Crystal, Space group, Case, Theory, Result, expt.
alpha-Fe2O3, "R-3c, No. 167", -, "harmonic phonons (r²SCAN, with PBE+U's Born charges)", "band-edge frequency ratio f_upper/f_lower of the first phononic bandgap calculated with r2SCAN (1 if no gap exists) 1; ω_max (r2SCAN) 640 1/cm; lowest Γ-point optical phonon frequency (r2SCAN, negative if imaginary) 168 1/cm; r²SCAN-calculated harmonic lattice heat capacity Cv at 298 K 96.5 J/(mol K)", "heat capacity = 103.85 J/(mol K) (haematite, 298 K)"
perovskite KNiF3, Pm-3m, -, "harmonic phonons (r²SCAN+U, with PBE+U's Born charges)", r²SCAN+U mean phonon frequency ⟨ω⟩ 236 1/cm; highest r2SCAN+U phonon frequency 542 1/cm; r2SCAN+U ZPE 43.9 meV per atom; harmonic isochoric heat capacity at 298 K from r2SCAN with a Hubbard U correction 110.0 J/(mol K), "heat capacity = 114.2 J/(mol K) (cubic perovskite, 298 K)"
Zr7B10N2, R-3m, -, "PBEsol, harmonic, at constant volume", harmonic Cv(298 K) from PBEsol 315 J/(mol K), -
B4AsN3, "P-43m, No. 215", -, PET-OMAD-S (machine-learned potential), mean linear expansion coefficient α at 300 K 4.384 ppm/K; Grüneisen coefficient at a temperature of 300 K 1.276; constant-pressure heat capacity (Cp) at 300 K 101.60 J/(mol K); S(298.15 K) 60.264 J/(mol K), -
BaCu2O2, I41/amd, -, "PBEsol, harmonic, at constant volume", harmonic Cv(298 K) from PBEsol 107.0 J/(mol K), -
tetragonal LaC2, "I4/mmm, No. 139", -, "PBEsol, quasi-harmonic to first order, at constant pressure", heat capacity at constant pressure at 300 K by PBEsol 60.0 J/(mol K), -
KCdP, "P6_3/mmc, No. 194", element: K, "r²SCAN, harmonic", band-edge frequency ratio f_upper/f_lower of the first phononic bandgap calculated with r2SCAN (1 if no gap exists) 1.56; zero-point energy (r2SCAN) 26.5 meV per atom; phonon entropy at 298 K calculated with r2SCAN 118.2 J/(mol K); K phonon band center from r2SCAN 108 1/cm; potassium mean force constant ⟨F⟩ calculated with r2SCAN 28 N/m; 1D u_rms(K) at 0 K (r2SCAN) 0.0655 Å, -
AgUF6, "P4_2/m, No. 84", -, "harmonic phonons (r²SCAN+U, with PBEsol+U's Born charges)", "ratio of upper to lower edge of the lowest phonon band gap (r2SCAN+U, 1 if no gap) 1.06; r2SCAN+U ZPE 42.0 meV per atom; vibrational entropy at 298 K (r2SCAN+U) 248.0 J/(mol K); harmonic isochoric heat capacity at 298 K from r2SCAN with a Hubbard U correction 176.0 J/(mol K)", -